r2SCAN gives monoclinic Cs₄H₅Se₃O₁₆As (P2₁) a mean Bader charge on cesium atoms of 0.92 e, a mean Bader charge on hydrogen atoms of 0.65 e, a mean Bader charge on arsenic atoms of 2.82 e, a mean Bader charge on selenium atoms of 2.93 e and a mean Bader charge on oxygen atoms of -1.16 e.